compound & space group & theory & unit-cell volume (18 atoms) [Å³] \\
\hline
Ti2Ta3Si4 & #14 & hybrid DFT (HSE06) & 278.8 \\